DFT results

HfOS in P2<sub>1</sub>3; HSE06 with spin-orbit coupling where it matters, at 300 K; electron density-of-states effective mass (HSE06) 2.75 m₀